Calculations on CdSnSbBi (space group R3m) with PET-OMAD-S (machine-learned potential) yield a cell volume V (hexagonal axes) of 427.5 Å³, a number of atoms in the cell of 12 and a volume per atom of 35.62 Å³. Calculations on Cu2InBS4 (space group I-4) with GGA-PBEsol yield a conventional cell volume of 272.8 Å³, a number of atoms in the cell of 16 and a volume per atom of 17.05 Å³. Calculations on GaS (space group P-6m2) with SevenNet-0+D3(BJ) (machine-learned potential) yield a cell volume V of 171.0 Å³ and a number of formula units Z of 4. With r²SCAN, we obtain for CuGaNi2 (space group Fm-3m) a conventional cell volume of 181.1 Å³ and a number of atoms in the cell of 16. With DFT-LDA, we obtain for NbV2 (space group Fd-3m) a volume of the conventional unit cell (24 atoms) of 346.4 Å³. With r²SCAN, we obtain for O7Pr2Ti2 (space group Fd-3m) a cell volume of 1118 Å³, a number of formula units Z of 8 and a volume per atom of 12.71 Å³. With PET-OMat-S (machine-learned potential), we obtain for ilmenite-type MnNiO3 (space group R-3) a unit cell volume (hexagonal axes) of 297.0 Å³ and a number of atoms in the cell of 30. With GGA-PBEsol, we obtain for GeMn2 (space group P6_3/mmc) a cell volume of 72.90 Å³ and a number of formula units Z of 2. Calculations on MoAu3 (space group P63/mmc) with r²SCAN yield a volume of the conventional unit cell of 136.6 Å³ and a number of atoms in the cell of 8. With r2SCAN+SOC, we obtain for CGe2Si4Sn (space group Pm) a unit cell volume (Z = 1) of 155.9 Å³. Calculations on CaRhZn2 (space group R3m) with GGA-PBEsol yield a unit cell volume (hexagonal axes, Z = 3) of 237.2 Å³. Calculations on FeInO3 (space group R32) with GGA-PBEsol yield a unit cell volume (hexagonal axes) of 338.2 Å³ and a number of atoms in the cell of 30.